- Ca3ScNi8 [R3m]: r²SCAN with spin–orbit coupling MCA energy -0.0005 meV per magnetic atom, spin magnetization μ₀M 0.09 T